Simulation summary

At the r2SCAN level, Sr2Pt2Zn15 intermetallic in No. 166 shows a ħω_p (intraband, unscreened) of 3.99 eV, a lowest bare plasma energy over all polarisations of 3.56 eV, an energy of the lowest plasmon mode of 12.25 eV, a plasmonic figure of merit −ε′/ε″ at 633 nm of 0.79, a solar absorptivity of the opaque material of 26 % and a light transmittance τv of a 10 nm layer of 24 %.
At the r2SCAN level, Mg4IrGa intermetallic in No. 140 shows a ħω_p (intraband, unscreened) of 5.11 eV, a lowest bare plasma energy over all polarisations of 5.00 eV, an energy of the lowest plasmon mode of 12.87 eV, a plasmonic figure of merit −ε′/ε″ at 633 nm of 0.44, a solar absorptivity of the opaque material of 32 % and a light transmittance τv of a 10 nm layer of 29 %.
According to r2SCAN, CePtSn intermetallic in No. 62 has a ħω_p (intraband, unscreened) of 2.10 eV, a lowest bare plasma energy over all polarisations of 1.86 eV, a solar absorptivity of the opaque material of 50 %, a light transmittance τv of a 10 nm layer of 28 % and an average interband contribution to Im(ε) in the 800–2500 nm range of 26.
At the r2SCAN level, BaPd3Sn2 intermetallic in No. 191 shows a ħω_p (intraband, unscreened) of 4.57 eV, a lowest bare plasma energy over all polarisations of 3.41 eV, an energy of the lowest plasmon mode of 10.75 eV, a plasmonic figure of merit −ε′/ε″ at 633 nm of 0.37 and a solar absorptivity of the opaque material of 46 %.
At the r2SCAN level, YMgZn4 intermetallic in No. 191 shows a ħω_p (intraband, unscreened) of 5.84 eV, a lowest bare plasma energy over all polarisations of 5.50 eV, an energy of the lowest plasmon mode of 13.03 eV, a plasmonic figure of merit −ε′/ε″ at 633 nm of 0.33, a solar absorptivity of the opaque material of 33 % and a light transmittance τv of a 10 nm layer of 31 %.
According to r2SCAN, MgAg5 intermetallic in No. 12 has a ħω_p (intraband, unscreened) of 8.51 eV, an energy of the lowest plasmon mode of 7.18 eV, a plasmonic figure of merit −ε′/ε″ at 633 nm of 8.1, a solar absorptivity of the opaque material of 10 %, a light transmittance τv of a 10 nm layer of 56 % and a hyperbolic window width of 0.00 eV.
According to r2SCAN, ZnGa5Bi intermetallic in No. 123 has a ħω_p (intraband, unscreened) of 8.59 eV, a lowest bare plasma energy over all polarisations of 8.18 eV, an energy of the lowest plasmon mode of 13.62 eV, a plasmonic figure of merit −ε′/ε″ at 633 nm of 2.0, a solar absorptivity of the opaque material of 13 % and a light transmittance τv of a 10 nm layer of 11 %.
According to r2SCAN, PtCu2Au in Pmmm has a ħω_p (intraband, unscreened) of 6.47 eV, a lowest bare plasma energy over all polarisations of 6.21 eV, a plasmonic figure of merit −ε′/ε″ at 633 nm of 0.45, a solar absorptivity of the opaque material of 33 %, a light transmittance τv of a 10 nm layer of 24 % and a hyperbolic window width of 0.00 eV.